| Compound | Symmetry | Theory | net spin moment [μB/atom] |
|---|---|---|---|
| HfS3 | P21/m | HSE06+D3 | 0.0 |
| PdAlGe | F-43m | r2SCAN | 0.0 |